C15H17O4P [P21] by r2SCAN+rVV10 shifted to the HSE06 gap → threshold energy for direct absorption of 1 per micrometer 3.95 eV, theoretical offset of the absorption onset above the band gap 0.23 eV, threshold energy for direct absorption of 10 per micrometer 4.00 eV, coefficient of direct absorption for 589 nm light 0.00 per μm, ideal PCE at 0.5 μm absorber thickness (direct transitions only) 0.0 %
reidite (ZrSiO4) [I41/a], interstitial Si by r2SCAN with HSE06 band edges (remark: further charges may be stable) → photoluminescence linewidth at 300 K for recombination of a valence-band hole with the defect in charge state +2 0.80 eV
Rb3B12H12Br [R-3m], valence-band holes by HSE06+SOC → thermoelectric power at 900 K and a carrier density of 1e+18 cm⁻³ 788 μV K⁻¹, thermoelectric power at 900 K and a carrier density of 1e+19 cm⁻³ 590 μV K⁻¹, thermoelectric power at 900 K and a carrier density of 1e+20 cm⁻³ 391 μV K⁻¹, thermoelectric power at 900 K and a carrier density of 1e+21 cm⁻³ 190 μV K⁻¹
aluminium nitride, Y–vacancy complex (Y_{Al}–v_{N}) by PBE0 (remark: at or just beyond a band edge in HSE06) → (2-/3-) level relative to the valence band maximum 6.18 eV, (2-/3-) level's depth below the conduction band minimum 0.14 eV
ZnAl2SnAs4 [I-42m] by PET-OMat-S (machine-learned potential) → min. optical phonon freq. at Γ (imag. as negative) 81.22 cm⁻¹
Cu2ZnO4 [I41/amd] by PET-OMat-S (machine-learned potential) → κ_l,avg (300 K) 17.53 W m⁻¹ K⁻¹, 300 K lattice thermal conductivity (LTC) transverse to the c axis 24.25 W m⁻¹ K⁻¹, κ_ph ∥ c at 300 K 4.092 W m⁻¹ K⁻¹, average lattice thermal conductivity of the isotopically pure crystal at 300 K 18.07 W m⁻¹ K⁻¹
AgHg2GaSe4 [I-42m] by DFT-PBEsol → ΔH_f -0.3 eV per atom
HgSbTeI [Cm], (010) slab, 4.2 Å thick film by rVV10 → surface IP 5.2 eV
CuPt2Pd [P4/mmm] by r2SCAN+SOC → volume per atom 14 Å^3/atom
Ir5Mg2B2As [P4/mbm] by r2SCAN+SOC (remark: The undoped crystal's own electrons and holes change the coefficient by 10 μV/K or more up to 10²¹ per cm³ at 300 K, up to 10²¹ at 600 K and up to 10²¹ at 900 K, and the second set's often at heavier doping and lower temperature too. Those values, of which some even have their sign reversed, hang on the overlap, and on giving electrons and holes the same relaxation time. r2SCAN can close a real gap) → undoped Seebeck coefficient at 300 K -3 μV K⁻¹, undoped Seebeck coefficient at 600 K -5 μV K⁻¹, undoped Seebeck coefficient at 900 K -6 μV K⁻¹
PuCa2TlCl8 [P2/m] by r2SCAN+U → E_hull 58 meV per atom, theoretical density 3.65 g/cm³
NiPt2Ge4 [R-3m], (11-20) slab, 3.9 Å thick film by DFT-PBEsol → DOS near E_F (about ±0.2 eV) 0.618 states/eV per atom
W(110) on La-ended La2SiO5(010) (X1 oxyorthosilicate structure) by r2SCAN+rVV10 (remark: this method failed a lab check: a work of adhesion's change between two substrates) → interfacial cleavage energy 1.33 J/m2, adhesion energy W_ad (capped at twice the metal's surface energy) 1.33 J/m2, contact angle θ 131 deg
monoclinic zirconium oxide, Hf–vacancy complex (Hf_{Zr}–v_{Zr}) by DFT-HSE06 (remark: Hf_Zr–v_Zr can rearrange into a lower defect) → metastable (2-/3-) level relative to the valence band maximum 2.24 eV, metastable (2-/3-) level's depth below the conduction band minimum 2.96 eV, metastable (3-/4-) level relative to the valence band maximum 1.66 eV, metastable (3-/4-) level's depth below the conduction band minimum 3.55 eV
Pd4Ba3Sb4 [C2/m] by r2SCAN+rVV10 → lightness in the CIE L*a*b* color space 69, CIE 1976 a* coordinate -1, yellowness (b*) 11, chroma in the CIE L*a*b* colour space 11
Zn4Ni15Co [P4/mmm] by DFT-r2SCAN → average Bader charge of Co 0.25 e, average Bader charge of Ni -0.10 e, average Bader charge of Zn 0.31 e
Ir7PdSi4 [I-42m] by PET-OMat-S (machine-learned potential) → volume per atom 15 Å^3/atom
Co4LuY3 [Cm], P = 2.5 GPa by r2SCAN-L → DOS near E_F (about ±0.2 eV) 0.963 states/eV per atom
Fr2KCmF6 [I4/m] by DFT-r2SCAN → ΔE to next VB (same spin) 0.00 eV, energy spacing ΔE between the α- and β-spin valence-band tops 2.71 eV
Sr2Ni2Si [R-3m] by r2SCAN+rVV10 → ε_1 at 633 nm -2.7, absorptive part ε_2 of the complex permittivity for 633 nm light 7.2
MgPtO3 [R3c], holes by r2SCAN+SOC (remark: The undoped crystal's own electrons and holes change the coefficient by 10 μV/K or more up to 10¹⁸ per cm³ at 900 K, and the second set's often at heavier doping and lower temperature too. Those values hang on the gap, and on giving electrons and holes the same relaxation time. r2SCAN usually makes a gap too narrow. HSE06 gives these bands a gap of 2.71 eV) → peak τ-scaled power factor σS²/τ at 300 K 15 ×10¹⁰ W/(m K² s), peak τ-scaled power factor σS²/τ at 600 K 25 ×10¹⁰ W/(m K² s), peak τ-scaled power factor σS²/τ at 900 K 26 ×10¹⁰ W/(m K² s)
Mg3AuAl3Si2 [P-62m] by DFT-r2SCAN → ε_1 at 633 nm 14, absorptive part ε_2 of the complex permittivity for 633 nm light 41
Ru4MnVSi2 [R-3m] by DFT-r2SCAN → V-3d N(E_F) per eV per V atom 0.58, Mn-3d N(E_F) per eV per Mn atom 0.44, Ru-4d N(E_F) per eV per Ru atom 0.36, Si-3p N(E_F) per eV per Si atom 0.052
SnTeS4, Bi dopant on a Sn site in a sheet, 1-in-12 replacement by r2SCAN+rVV10 → theoretical maximum gap around the Fermi energy 1.121 eV, theoretical gap between the highest occupied and lowest unoccupied levels 0.000 eV